First-principles data

GGA-PBEsol gives BaRh2P2 (I4/mmm, tetragonal) a lowest optical phonon at the zone centre (negative if imaginary) of 83.63 cm⁻¹.

GGA-PBEsol predicts that wolframite-type NiMoO4 (P2/c) (-1.2% uniaxial strain along [100]) (remark: not the ground state) has a lowest optical phonon at the zone centre (negative if imaginary) of 113.7 cm⁻¹.

rVV10 predicts that Bi3AsSe6 (R3m, rhombohedral) ((0001) biaxial strain, ε = -1%) has a lowest optical phonon at the zone centre (negative if imaginary) of 12.40 cm⁻¹.

r²SCAN gives Cd5Hg2S6Se (Imm2, orthorhombic) a lowest optical phonon at the zone centre (negative if imaginary) of 16.88 cm⁻¹.

HSE predicts that B19 TiAu (Pmma) has a lowest optical phonon at the zone centre (negative if imaginary) of 75.31 cm⁻¹.

HSE predicts that InSn3 (I4/mmm, tetragonal) has a lowest optical phonon at the zone centre (negative if imaginary) of 43.55 cm⁻¹.

PET-MAD-S 1.6 (machine-learned potential) predicts that 9R-BaRuO3 (uniaxial strain ε = -1.6% along [0001]) has a lowest optical phonon at the zone centre (negative if imaginary) of 45.89 cm⁻¹.

r²SCAN predicts that HgZn3Se2Te2 (R3m, rhombohedral) (uniaxial strain ε = +2% along [1-100]) has a lowest optical phonon at the zone centre (negative if imaginary) of 19.53 cm⁻¹.

DFT-LDA gives TiRhCu2 (I4/mmm, tetragonal) (remark: doubtful: differences from other cells or methods may come from unequal k-meshes, smearings or other settings) a lowest optical phonon at the zone centre (negative if imaginary) of 168.5 cm⁻¹.

r²SCAN predicts that LuYO4 (Cm, monoclinic) has a lowest optical phonon at the zone centre (negative if imaginary) of 121.8 cm⁻¹, a mean lattice thermal conductivity at 300 K of 15.37 W/(m K) and a mean lattice thermal conductivity at 300 K with a single isotope of each element of 15.38 W/(m K).

PET-OMAD-S+D3(BJ) (machine-learned potential) predicts that Hf2SnS2Se4 (P3m1, trigonal) ((0001) biaxial strain, ε = -3%) has a lowest optical phonon at the zone centre (negative if imaginary) of 26.04 cm⁻¹.

HSE12 predicts that TiIrRhPb (I-4m2) has a lowest optical phonon at the zone centre (negative if imaginary) of 122.4 cm⁻¹.